LuTe (space group P-6m2) / DFT (r2SCAN) / unit cell volume (2 atoms): 55.30 Å³
WP (space group P63mc, No. 186) / PET-MAD-S 1.6 (machine-learned potential) / unit cell volume (4 atoms): 64.88 Å³
MgPbS2 (space group P4/mmm, No. 123) / PET-MAD-S 1.6 (machine-learned potential) / unit cell volume: 91.64 Å³ / number of formula units Z: 1
Zn2SeS (space group P-4m2) / DFT (PBEsol) / unit cell volume: 166.4 Å³ / number of formula units Z: 2
Ba3PBr3 (space group Pmmm, No. 47) / DFT (r2SCAN) / unit cell volume: 287.3 Å³ / number of formula units Z: 1 / volume per atom: 41.04 Å³
B2NP (space group P-4m2) / PET-OMat-S (machine-learned potential) / unit cell volume (8 atoms): 69.10 Å³
Ti2Mo4In3C3 (space group C2/c, No. 15) / DFT (r2SCAN) / unit cell volume: 704.6 Å³ / number of formula units Z: 4
Mg2CoRh5B2 (space group P4/mbm, No. 127) / DFT (r2SCAN) / unit cell volume (20 atoms): 251.6 Å³
AgNi2AlTe4 (space group I-42m, No. 121) / DFT (PBEsol) / unit cell volume: 411.9 Å³ / number of formula units Z: 2 / volume per atom: 25.75 Å³
TaMoN (space group P3m1, No. 156) / DFT (PBE) / unit cell volume: 39.14 Å³ / number of formula units Z: 1
LaCuSnSe3 (space group Pnma) / DFT (r2SCAN) / unit cell volume: 602.4 Å³ / number of formula units Z: 4
BaNi2Cu (space group R3m) / DFT (r2SCAN) / unit cell volume (hexagonal axes): 238.4 Å³ / number of formula units Z: 3 / volume per atom: 19.87 Å³
Li7Sr8Mg3Ga8Al14N31 (space group P1, No. 1) / DFT (r2SCAN) / unit cell volume: 855.6 Å³ / number of atoms in the cell: 71 / volume per atom: 12.05 Å³
NaAlGeO4 (space group Pnma, No. 62) / hybrid DFT (HSE06) / unit cell volume: 264.6 Å³ / number of atoms in the cell: 28
Y2C electride / DFT (PBEsol) / unit cell volume (hexagonal axes): 200.3 Å³ / number of atoms in the cell: 9
ScAuGe (space group P63mc) / DFT (r2SCAN) / unit cell volume: 112.3 Å³ / number of formula units Z: 2
Ti8Pd (space group I4/mmm, No. 139) / hybrid DFT (HSE06) / unit cell volume: 298.7 Å³ / number of atoms in the cell: 18 / volume per atom: 16.59 Å³
Cd3Y2In3 (space group P-6m2, No. 187) / DFT (PBEsol) / unit cell volume: 206.0 Å³ / number of atoms in the cell: 8
BiSb5As6 (space group Cm, No. 8) / SevenNet-l3i5 (machine-learned potential) / unit cell volume (Z = 2): 679.1 Å³ / volume per atom: 28.30 Å³
VCu (space group Cmmm) / PET-OMAD-S (machine-learned potential) / unit cell volume (Z = 4): 98.00 Å³ / volume per atom: 12.25 Å³
NbMoCo6 (space group P-6m2, No. 187) / DFT (r2SCAN) / unit cell volume: 92.16 Å³ / number of atoms in the cell: 8
Y2Ru (space group I4/mmm, No. 139) / r2SCAN+rVV10 / unit cell volume (Z = 2): 149.5 Å³
Ca2CuSi3 (space group Fmmm, No. 69) / DFT (PBE) / unit cell volume: 980.2 Å³ / number of atoms in the cell: 48
In2Au4SbP (space group I4/mmm) / PET-OMat-S (machine-learned potential) / unit cell volume: 356.4 Å³ / number of atoms in the cell: 16